{"formula": "MnFe3O5", "sg": "Cmcm", "xc": "r2SCAN+U and HSE06", "electronic dielectric constant": 6.08, "ε_ion": 18.0, "optical index n": 2.47, "linear birefringence": 0.186, "R (below Eg)": 0.179, "electronic polarizability αe [Å³ per formula unit]": 13.8}
{"formula": "KLa2NbO6", "sg": "C2/m", "xc": "HSE06 hybrid DFT", "electronic dielectric constant": 3.65, "lowest Γ-point optical vibrational wavenumber [1/cm]": 92, "maximum zone-center phonon frequency with LO-TO splitting [1/cm]": 857}
{"formula": "rock-salt CaO", "sg": "Fm-3m", "xc": "RPBE", "electronic dielectric constant": 3.74, "experiment": "electronic permittivity 3.3 (rock-salt)"}
{"formula": "Ba3CaGe2O6", "sg": "No. 164", "xc": "HSE06 hybrid DFT", "electronic dielectric constant": 4.03, "optical index n": 2.01, "linear birefringence": 0.007, "R (below Eg)": 0.112, "electronic polarizability αe [Å³ per formula unit]": 25.6}
{"formula": "BaLa2F8", "sg": "C2/m", "xc": "r2SCAN meta-GGA", "electronic dielectric constant": 2.50, "ε_ion": 17.7, "optical index n": 1.58, "linear birefringence": 0.039, "R (below Eg)": 0.051, "electronic polarizability αe [Å³ per formula unit]": 14.0}
{"formula": "Ag2Ru2O7", "sg": "No. 12", "xc": "r2SCAN and HSE06", "electronic dielectric constant": 8.02, "ε_ion": 4.04, "optical index n": 2.83, "linear birefringence": 0.762, "R (below Eg)": 0.229, "electronic polarizability αe [Å³ per formula unit]": 28.3}
{"formula": "LiGaCl3", "sg": "Pnma", "xc": "r2SCAN meta-GGA", "electronic dielectric constant": 3.12, "ε_ion": 5.91, "optical index n": 1.77, "linear birefringence": 0.005, "R (below Eg)": 0.077, "electronic polarizability αe [Å³ per formula unit]": 11.2}
{"formula": "Tl2SiSe3", "sg": "No. 2", "xc": "r2SCAN and r2SCAN+rVV10", "electronic dielectric constant": 7.50, "ε_ion": 12.0, "optical index n": 2.74, "linear birefringence": 0.290, "R (below Eg)": 0.216, "electronic polarizability αe [Å³ per formula unit]": 28.0}
{"formula": "Bi2OSF2", "sg": "Pmc21", "xc": "r2SCAN and r2SCAN+rVV10", "remark": "has imaginary modes", "electronic dielectric constant": 5.89, "optical index n": 2.43, "linear birefringence": 0.362, "R (below Eg)": 0.173, "electronic polarizability αe [Å³ per formula unit]": 15.1, "maximum polar-mode LO frequency ωLO [1/cm]": 554}
{"formula": "NaCl-type lithium hydride", "case": "r2SCAN-optimized structure", "xc": "r2SCAN with independent particles and HSE06's gap", "electronic dielectric constant": 3.67, "experiment": "electronic permittivity 3.6 (NaCl type, infrared reflectivity oscillator fit)"}
{"formula": "KCo2F6", "sg": "C2/m", "xc": "r2SCAN+U shifted to the HSE06 gap", "electronic dielectric constant": 6.94, "refractive index at a wavelength of 589 nm": 1.38, "birefringence in the long-wavelength limit": 2.477, "birefringence (λ = 589 nm)": 0.666, "photon energy hν at the 1 per micron onset of direct absorption [eV]": 0.56}
{"formula": "Sr3CaCoO6", "sg": "No. 167", "xc": "HSE06 hybrid DFT", "electronic dielectric constant": 4.34, "optical index n": 2.08, "linear birefringence": 0.053, "R (below Eg)": 0.124, "electronic polarizability αe [Å³ per formula unit]": 18.9}
{"formula": "LiC3O3N3H3Cl", "sg": "No. 160", "xc": "HSE06 hybrid DFT", "electronic dielectric constant": 2.52, "optical index n": 1.59, "linear birefringence": 0.270, "R (below Eg)": 0.052, "electronic polarizability αe [Å³ per formula unit]": 12.7}
{"formula": "NaPtO(SO4)", "sg": "No. 15", "xc": "r2SCAN shifted to the HSE06 gap", "electronic dielectric constant": 9.74, "birefringence in the long-wavelength limit": 3.111, "birefringence (λ = 589 nm)": 1.426, "photon energy hν at the 1 per micron onset of direct absorption [eV]": 1.49, "theoretical onset energy in excess of the band gap Eg [eV]": 0.00}
{"formula": "Li2PbGeS4", "sg": "No. 121", "xc": "r2SCAN meta-GGA", "electronic dielectric constant": 6.70, "optical index n": 2.59, "linear birefringence": 0.012, "R (below Eg)": 0.196, "electronic polarizability αe [Å³ per formula unit]": 26.2, "maximum polar-mode LO frequency ωLO [1/cm]": 440}
{"formula": "Ba2MoF8", "sg": "No. 12", "xc": "HSE06 hybrid DFT", "electronic dielectric constant": 2.21, "optical index n": 1.49, "linear birefringence": 0.055, "R (below Eg)": 0.038, "electronic polarizability αe [Å³ per formula unit]": 13.8}
{"formula": "BaAg2GeSe2S2", "sg": "No. 5", "xc": "HSE06 hybrid DFT", "electronic dielectric constant": 6.13, "optical index n": 2.48, "linear birefringence": 0.195, "R (below Eg)": 0.180, "electronic polarizability αe [Å³ per formula unit]": 29.9}
{"formula": "CoSb2O6", "sg": "P42/mnm", "xc": "HSE06 hybrid DFT", "electronic dielectric constant": 4.10, "optical index n": 2.03, "linear birefringence": 0.102, "R (below Eg)": 0.115, "electronic polarizability αe [Å³ per formula unit]": 12.3}
{"formula": "CuCr3O8", "sg": "No. 12", "xc": "r2SCAN+U and PBEsol+U", "electronic dielectric constant": 10.9, "ε_ion": 5.85, "optical index n": 3.30, "linear birefringence": 0.909, "R (below Eg)": 0.286, "electronic polarizability αe [Å³ per formula unit]": 25.8}
{"formula": "Ca3Co(SeO3)4", "sg": "No. 88", "xc": "r2SCAN+U and HSE06", "electronic dielectric constant": 2.80, "ε_ion": 4.89, "optical index n": 1.67, "linear birefringence": 0.035, "R (below Eg)": 0.064, "electronic polarizability αe [Å³ per formula unit]": 29.1}
{"formula": "cubic silver oxide", "xc": "HSE06 hybrid DFT", "electronic dielectric constant": 5.44, "optical index n": 2.33, "linear birefringence": 0.000, "R (below Eg)": 0.160, "electronic polarizability αe [Å³ per formula unit]": 7.67, "experiment": "refractive index 2.7"}
{"formula": "Cd5TeSe4", "sg": "No. 156", "xc": "r2SCAN and r2SCAN+rVV10", "electronic dielectric constant": 6.67, "ε_ion": 3.23, "optical index n": 2.58, "linear birefringence": 0.010, "R (below Eg)": 0.195, "electronic polarizability αe [Å³ per formula unit]": 46.2}
{"formula": "Gd2ZnO4", "sg": "No. 12", "xc": "r2SCAN and HSE06", "electronic dielectric constant": 3.69, "ε_ion": 15.6, "optical index n": 1.92, "linear birefringence": 0.050, "R (below Eg)": 0.100, "electronic polarizability αe [Å³ per formula unit]": 11.6}
{"formula": "spinel cadmium ferrite", "sg": "No. 227", "xc": "HSE06 hybrid DFT", "electronic dielectric constant": 4.90, "optical index n": 2.21, "linear birefringence": 0.000, "R (below Eg)": 0.143, "electronic polarizability αe [Å³ per formula unit]": 11.2, "experiment": "refractive index 2.39 (at 589 nm)"}
{"formula": "La2SnSe4", "sg": "C2/m", "xc": "HSE06 hybrid DFT", "electronic dielectric constant": 7.85, "optical index n": 2.80, "linear birefringence": 0.250, "R (below Eg)": 0.225, "electronic polarizability αe [Å³ per formula unit]": 37.3}
{"formula": "cesium tetrachlorozincate", "sg": "No. 62", "xc": "HSE06 hybrid DFT", "electronic dielectric constant": 2.60, "optical index n": 1.61, "linear birefringence": 0.014, "R (below Eg)": 0.055, "electronic polarizability αe [Å³ per formula unit]": 18.6, "experiment": "refractive index 1.6 (at 589 nm, greatest principal value)"}
{"formula": "LaGaSe2", "sg": "No. 6", "xc": "r2SCAN and r2SCAN+rVV10", "electronic dielectric constant": 11.7, "ε_ion": 9.25, "optical index n": 3.42, "linear birefringence": 0.417, "R (below Eg)": 0.300, "electronic polarizability αe [Å³ per formula unit]": 18.3}
{"formula": "PtGeSe4", "sg": "No. 12", "xc": "r2SCAN and r2SCAN+rVV10", "electronic dielectric constant": 13.4, "ε_ion": 4.57, "optical index n": 3.66, "linear birefringence": 0.606, "R (below Eg)": 0.326, "electronic polarizability αe [Å³ per formula unit]": 25.7}
{"formula": "Ba3SeF3", "sg": "No. 148", "xc": "r2SCAN and r2SCAN+rVV10", "electronic dielectric constant": 5.20, "ε_ion": 6.39, "optical index n": 2.28, "linear birefringence": 0.005, "R (below Eg)": 0.152, "electronic polarizability αe [Å³ per formula unit]": 26.8}
{"formula": "erbium chromite", "sg": "No. 62", "xc": "HSE06 hybrid DFT", "electronic dielectric constant": 4.59, "optical index n": 2.14, "linear birefringence": 0.038, "R (below Eg)": 0.132, "electronic polarizability αe [Å³ per formula unit]": 6.97}
{"formula": "Ga2GeTe", "sg": "No. 122", "xc": "r2SCAN and r2SCAN+rVV10", "electronic dielectric constant": 13.6, "ε_ion": 2.51, "optical index n": 3.69, "linear birefringence": 0.024, "R (below Eg)": 0.329, "electronic polarizability αe [Å³ per formula unit]": 20.2}
{"formula": "gahnite (zinc aluminate)", "xc": "r2SCANh", "electronic dielectric constant": 3.12}